When a vanadium-on-zirconium substitution in tetragonal barium zirconium oxide [I4/mcm] (1 in 8) is calculated with DD-r2SCANH, the calculated gap between filled and empty levels is 3.954 eV, the net spin moment of the cell is 1 μB and the largest spin moment on one atom is 0.876 μB.

We ran GGA-PBEsol on triclinic Ge8SnSe7 [P1] (far pair) and found that its calculated gap between filled and empty levels is 0.000 eV.

We ran HSE12s on a neutral missing indium atom (VIn) (6-fold site) in orthorhombic barium indium oxide [Pmm2] (36-atom cell) and found that its calculated gap between filled and empty levels is 0.858 eV, its net spin moment of the cell is 3 μB and its largest spin moment on one atom is 0.796 μB.

We ran DFT-LDA on a titanium-on-zirconium substitution (TiZr) in orthorhombic ZrPdSi [Pnma] (1 in 8) and found that its calculated gap between filled and empty levels is 0.000 eV.

When rhombohedral ordered InAs0.875Sb0.125 [R3] is calculated with HSE, the calculated gap between filled and empty levels is 0.027 eV.

When neutral aluminum on the phosphorus site (AlP) in hexagonal SrAl2P2 [P63/mmc] (40-atom cell) is calculated with HSE (remark: doubtful: the moment doesn't fit the electron count, so bands are partly filled on this k-mesh), the calculated gap between filled and empty levels is 0.000 eV, the net spin moment of the cell is 1 μB and the largest spin moment on one atom is 0.062 μB.

When tetragonal Si4CGe3 [I-42m] is calculated with GGA-PBEsol, the calculated gap between filled and empty levels is 0.122 eV.

We ran HSE on a copper-on-lead substitution (CuPb) (site 3 of 3) in monoclinic Pb3Sn2S4Se [C2] (1 in 15) and found that its calculated gap between filled and empty levels is 0.000 eV.